Simulation summary

| Formula | Space group | Method | Result |
|---|---|---|---|
| HfMnRhGe | F-43m | SevenNet-l3i5 (machine-learned potential) | unit cell volume 236.8 Å³; number of atoms in the cell 16 |
| Rb2K2OCl2 | I4/mmm, No. 139 | r2SCAN+rVV10 | unit cell volume 421.0 Å³; number of atoms in the cell 14 |
| Sc4PBr6 | Pbam, No. 55 | r2SCAN+rVV10 | unit cell volume 606.8 Å³; number of atoms in the cell 22 |
| Cu2CoF6 | P-3m1 | PBE+U | unit cell volume (27 atoms) 328.6 Å³ |
| beta′-TiCu4 | - | r²SCAN | unit cell volume 123.2 Å³; number of atoms in the cell 10 |
| Li5Ni5Sn2O12 | C2, No. 5 | HSE06 | unit cell volume 445.0 Å³; number of atoms in the cell 48; volume per atom 9.270 Å³ |
| LiSi8 | Cm, No. 8 | r²SCAN | unit cell volume 330.8 Å³; number of formula units Z 2 |
| HfAg | P4/nmm, No. 129 | PBEsol | unit cell volume 74.99 Å³; number of formula units Z 2 |